Simulation summary

Q: What does r2SCAN+rVV10 give for HgTl₄F₄ [I4/m, no. 87]?
A: The electron effective mass for density of states calculations is 1.2 m_e, the effective conduction band density of states (300 K) is 3.2e+19 per cm³, the splitting between the lowest and second-lowest conduction bands is 0.96 eV, the hole effective mass is 0.89 m_e, the hole density-of-states effective mass is 1.6 m_e and the valence-band effective DOS at room temperature is 5.3e+19 per cm³.

Q: What does r2SCAN+U give for VNaCs₂F₆ [C2/m, no. 12]?
A: The electron effective mass for density of states calculations is 18 m_e, the effective conduction band density of states (300 K) is 1.9e+21 per cm³, the CB1–CB2 separation within the CBM spin channel is 0.07 eV, the energy separation to the opposite-spin conduction band minimum is 1.25 eV, the hole density-of-states effective mass is 21 m_e and the valence-band effective DOS at room temperature is 2.4e+21 per cm³.

Task: estimate the r2SCAN+rVV10 result for C₁₉H₂₀INO₃ [P1, no. 1].
Answer: electron effective mass for density of states calculations 4.2 m_e, effective conduction band density of states (300 K) 2.1e+20 per cm³, splitting between the lowest and second-lowest conduction bands 1.11 eV, hole effective mass 1.8 m_e, hole density-of-states effective mass 4.7 m_e and valence-band effective DOS at room temperature 2.5e+20 per cm³

Q: What does r2SCAN+rVV10 give for AgBi3Te5 [C2/m]?
A: The electron effective mass for density of states calculations is 0.81 m_e, the effective conduction band density of states (300 K) is 1.8e+19 per cm³, the splitting between the lowest and second-lowest conduction bands is 0.10 eV, the hole effective mass is 0.27 m_e, the hole density-of-states effective mass is 0.31 m_e and the valence-band effective DOS at room temperature is 4.4e+18 per cm³.

Task: estimate the r2SCAN+rVV10 result for Rb2KSbS4 [I-42m].
Answer: electron effective mass for density of states calculations 0.65 m_e, effective conduction band density of states (300 K) 1.3e+19 per cm³, splitting between the lowest and second-lowest conduction bands 2.62 eV, hole effective mass 2.2 m_e, hole density-of-states effective mass 3.5 m_e and valence-band effective DOS at room temperature 1.6e+20 per cm³

Task: estimate the r2SCAN+rVV10 result for C₅H₁₁O₆P [P-1, no. 2].
Answer: electron effective mass for density of states calculations 1.5 m_e, effective conduction band density of states (300 K) 4.4e+19 per cm³, splitting between the lowest and second-lowest conduction bands 0.69 eV, hole effective mass 4.1 m_e, hole density-of-states effective mass 3.8 m_e and valence-band effective DOS at room temperature 1.9e+20 per cm³

Task: estimate the r2SCAN+rVV10 result for Ag₂FrBr₃ [Cmcm, no. 63].
Answer: electron effective mass for density of states calculations 0.32 m_e, effective conduction band density of states (300 K) 4.5e+18 per cm³, splitting between the lowest and second-lowest conduction bands 1.86 eV, hole effective mass 2.5 m_e, hole density-of-states effective mass 2.7 m_e and valence-band effective DOS at room temperature 1.1e+20 per cm³

Task: estimate the r2SCAN+rVV10 result for InSr₅S₆ [C2/m, no. 12].
Answer: electron effective mass for density of states calculations 3.9 m_e, effective conduction band density of states (300 K) 2e+20 per cm³, CB1–CB2 separation within the CBM spin channel 0.99 eV, hole effective mass 9.0 m_e, hole density-of-states effective mass 12 m_e and valence-band effective DOS at room temperature 1e+21 per cm³

Q: What does r2SCAN+rVV10 give for SrIn2Se4 [Fddd]?
A: The electron effective mass for density of states calculations is 0.24 m_e, the effective conduction band density of states (300 K) is 3e+18 per cm³, the splitting between the lowest and second-lowest conduction bands is 0.43 eV, the hole effective mass is 1.1 m_e, the hole density-of-states effective mass is 2.4 m_e and the valence-band effective DOS at room temperature is 9.3e+19 per cm³.

Task: estimate the r²SCAN result for β-SiB₃.
Answer: electron effective mass for density of states calculations 1.1 m_e, effective conduction band density of states (300 K) 3e+19 per cm³, splitting between the lowest and second-lowest conduction bands 0.72 eV, hole effective mass 0.69 m_e, hole density-of-states effective mass 1.1 m_e and valence-band effective DOS at room temperature 2.8e+19 per cm³

Task: estimate the r²SCAN result for AuCsO₂ [Cmcm, no. 63].
Answer: electron effective mass for density of states calculations 5.9 m_e, effective conduction band density of states (300 K) 3.6e+20 per cm³, splitting between the lowest and second-lowest conduction bands 0.00 eV, hole effective mass 2.3 m_e, hole density-of-states effective mass 5.9 m_e and valence-band effective DOS at room temperature 3.6e+20 per cm³

Q: What does r2SCAN+U+rVV10 give for CsYNiCl6 [P312]?
A: The electron effective mass for density of states calculations is 13 m_e, the effective conduction band density of states (300 K) is 1.2e+21 per cm³, the CB1–CB2 separation within the CBM spin channel is 0.00 eV, the energy separation to the opposite-spin conduction band minimum is 1.60 eV, the hole effective mass is 8.5 m_e and the hole density-of-states effective mass is 7.3 m_e.

Task: estimate the r²SCAN result for NbRb₂O₂F₃ [Pnma, no. 62].
Answer: electron effective mass for density of states calculations 6.9 m_e, effective conduction band density of states (300 K) 4.5e+20 per cm³, splitting between the lowest and second-lowest conduction bands 0.00 eV, hole effective mass 8.4 m_e, hole density-of-states effective mass 14 m_e and valence-band effective DOS at room temperature 1.3e+21 per cm³

Task: estimate the r2SCAN+rVV10 result for Np₂CsCl₆ [C2/m, no. 12].
Answer: electron effective mass for density of states calculations 11 m_e, effective conduction band density of states (300 K) 8.8e+20 per cm³, CB1–CB2 separation within the CBM spin channel 0.19 eV, energy separation to the opposite-spin conduction band minimum 0.86 eV, hole effective mass 5.6 m_e and hole density-of-states effective mass 3.5 m_e

Task: estimate the r2SCAN+U result for VTlRb₂OF₅ [I4mm, no. 107].
Answer: electron effective mass for density of states calculations 16 m_e, effective conduction band density of states (300 K) 1.5e+21 per cm³, CB1–CB2 separation within the CBM spin channel 0.00 eV, energy separation to the opposite-spin conduction band minimum 0.76 eV, hole effective mass 40 m_e and hole density-of-states effective mass 15 m_e

Task: estimate the r2SCAN+rVV10 result for ordered K₀.₅Li₁.₅ThSe₃ [C2/m, no. 12].
Answer: electron effective mass for density of states calculations 1.4 m_e, effective conduction band density of states (300 K) 4.2e+19 per cm³, splitting between the lowest and second-lowest conduction bands 0.30 eV, hole effective mass 1.8 m_e, hole density-of-states effective mass 3.8 m_e and valence-band effective DOS at room temperature 1.9e+20 per cm³

Task: estimate the r2SCAN+rVV10 result for PuLa₂Rb₃Se₆ [C2/m, no. 12].
Answer: electron effective mass for density of states calculations 13 m_e, effective conduction band density of states (300 K) 1.2e+21 per cm³, CB1–CB2 separation within the CBM spin channel 0.00 eV, energy separation to the opposite-spin conduction band minimum 0.66 eV, hole density-of-states effective mass 15 m_e and valence-band effective DOS at room temperature 1.5e+21 per cm³

Q: What does r²SCAN give for lindgrenite (Cu₃Mo₂O₁₀H₂)?
A: The electron effective mass for density of states calculations is 4.3 m_e, the effective conduction band density of states (300 K) is 2.2e+20 per cm³, the CB1–CB2 separation within the CBM spin channel is 0.00 eV, the energy separation to the opposite-spin conduction band minimum is 0.23 eV, the hole effective mass is 8.3 m_e and the hole density-of-states effective mass is 9.0 m_e.

Task: estimate the r²SCAN result for NbGaCa₄O₈ [P2₁/c, no. 14].
Answer: electron effective mass for density of states calculations 3.9 m_e, effective conduction band density of states (300 K) 1.9e+20 per cm³, splitting between the lowest and second-lowest conduction bands 0.00 eV, hole effective mass 8.0 m_e, hole density-of-states effective mass 8.0 m_e and valence-band effective DOS at room temperature 5.7e+20 per cm³

Task: estimate the r2SCAN+rVV10 result for NpBa₂Tl₃S₆ [C2/m, no. 12].
Answer: electron effective mass for density of states calculations 5.8 m_e, effective conduction band density of states (300 K) 3.5e+20 per cm³, CB1–CB2 separation within the CBM spin channel 0.10 eV, hole effective mass 2.6 m_e, hole density-of-states effective mass 3.3 m_e and valence-band effective DOS at room temperature 1.5e+20 per cm³

Q: What does r²SCAN give for Sn₄Au₄Hf₃ [I-42m, no. 121]?
A: The electron effective mass for density of states calculations is 1.2 m_e, the effective conduction band density of states (300 K) is 3.4e+19 per cm³, the splitting between the lowest and second-lowest conduction bands is 0.00 eV, the hole effective mass is 0.45 m_e, the hole density-of-states effective mass is 1.3 m_e and the valence-band effective DOS at room temperature is 3.9e+19 per cm³.

Task: estimate the r²SCAN result for FeIn2S4 [Fd-3m].
Answer: electron effective mass for density of states calculations 1.3 m_e, effective conduction band density of states (300 K) 3.7e+19 per cm³, CB1–CB2 separation within the CBM spin channel 0.08 eV, hole effective mass 1.4 m_e, hole density-of-states effective mass 1.8 m_e and valence-band effective DOS at room temperature 6.1e+19 per cm³

Task: estimate the r2SCAN+rVV10 result for ordered Cs₀.₅Na₂.₅Sb [Immm, no. 71].
Answer: electron effective mass for density of states calculations 0.15 m_e, effective conduction band density of states (300 K) 1.5e+18 per cm³, splitting between the lowest and second-lowest conduction bands 0.91 eV, hole effective mass 0.88 m_e, hole density-of-states effective mass 2.3 m_e and valence-band effective DOS at room temperature 8.9e+19 per cm³

Q: What does r2SCAN+U give for Sr3TiV2O9 [C2]?
A: The electron effective mass for density of states calculations is 2.2 m_e, the effective conduction band density of states (300 K) is 8e+19 per cm³, the CB1–CB2 separation within the CBM spin channel is 0.55 eV, the hole effective mass is 2.9 m_e, the hole density-of-states effective mass is 4.3 m_e and the valence-band effective DOS at room temperature is 2.2e+20 per cm³.